Hf3VGa2N2 (P3m1, #156) by r2SCAN -> largest local spin moment inside an integration sphere 1.22 μB
Ce2TaNbN6 (P21/c, #14) by r2SCAN -> energy above the convex hull 38 meV/atom, cohesive energy (E_coh) 6.58 eV per atom, calculated density 8.37 g/cc, formation enthalpy with spin-orbit coupling -1.478 eV per atom